Calculated properties

[r2SCAN] LaIrGe [I4_1md] (remark: without LO-TO splitting): maximum zone-center phonon frequency (no LO-TO splitting) = 245 1/cm
[HSEsol] Ag16PbMg8Si7Se32 [P-42m]: calculated energy gap including spin-orbit interaction = 1.17 eV, ρ = 5.07 g/cm³, ΔE vs. competing phases = 45 meV atom⁻¹
[r2SCAN] AgAu2Al2 [P-1]: Fermi-level density of states = 0.22 per eV per atom
[r2SCAN with HSE06 band edges] hexagonal-diamond Ge, substitutional boron (B_Ge), growth conditions most conducive to defect formation: formation energy at the VBM for charge state 0 = 0.87 eV, formation energy at the VBM for charge state -1 = 0.89 eV
[r2SCAN] BeAl2SiO6 [Pnma]: incompressibility = 252 GPa
[r2SCAN] Ca2PtZn [P21/m]: principal component of the electric field gradient at the zinc site = 6.93 ×10²¹ V/m², EFG asymmetry parameter η at the Zn site = 0.66, Zn quadrupolar coupling magnitude = 20.4 MHz, Zn NQR frequency ν_NQR (highest line) = 5.71 MHz
[r2SCAN+rVV10] CaMgAsI [R-3m]: Mg quadrupolar coupling magnitude = 0.795 MHz, Mg NQR frequency ν_NQR (highest line) = 0.239 MHz, principal component of the electric field gradient at the arsenic site = -0.101 ×10²¹ V/m², EFG asymmetry parameter η at the As site = 0.00, As quadrupolar coupling magnitude = 0.756 MHz, As NQR frequency ν_NQR (highest line) = 0.378 MHz
[MS0] ScVO4 [Cmcm] (remark: doubtful): hole conductivity effective mass (directional harmonic mean) = 1.923 mₑ
[self-consistent phonons (a learned potential corrected by r2SCAN, on DFT's structure as the potential relaxed it when warm)] Sc2Ni [Fd-3m], temperature: 300: lowest static phonon frequency in the supercell at room temperature (SCPH, r2SCAN-corrected potential) = 23 1/cm, static frequency of the softest cell-doubling mode at room temperature (SCPH, r2SCAN-corrected potential) = 23 1/cm, static SCPH frequency of the lowest zone-center optical mode at room temperature using an r2SCAN-corrected MLIP = 31 1/cm, degree of anharmonicity at room temperature with zero-point vibrations included (SCPH, ML potential corrected to r2SCAN) = 0.23, V(300 K) from SCPH with an ML potential corrected to r²SCAN = 18.51 Å³/atom, F_vib(300 K, SCPH, r2SCAN-corrected MLIP) = -22.8 meV atom⁻¹
[DD-RSH-CAM] chalcopyrite CuAlS2 [I-42d], hydrogen interstitial (H_i): (+/−) transition level above the valence band = 1.94 eV, (+/−) transition level below the conduction band = 2.01 eV
[r2SCAN] Mn6FeZnN2 [P4/mmm]: principal component of the electric field gradient at the nitrogen site = -0.20 ×10²¹ V/m², EFG asymmetry parameter η at the N site = 0.00, N quadrupolar coupling magnitude = 0.099 MHz, N NQR frequency ν_NQR (highest line) = 0.074 MHz
[r2SCAN] MgIr3Si7 [R-3c], Ir and Si on each other's sites, charge: 0: ΔE for site exchange of a nearby atom pair = 2.32 eV
[r2SCAN+U] Sr4MnF10 [I4/m]: root-mean-square displacement of Sr along one axis at 298 K = 0.085 Å, root-mean-square displacement of Mn along one axis at 298 K = 0.101 Å, root-mean-square displacement of F along one axis at 298 K = 0.118 Å
[r2SCAN] Ti5MnSb2 [I4/mcm], (100) surface plane: surface energy γ = 1.25 J/m²
[r2SCAN] Ca3RhO6 [R-3]: m_e* in the ab plane = 5.7 mₑ, electron effective mass along c = 6.9 mₑ
[r2SCAN with HSE06 band edges] KZn2(BO3)Cl2 [R32], Al on Zn's site (remark: further charges may be stable): N_unpaired (q = +1) = 0.00, N_unpaired (q = 0) = 1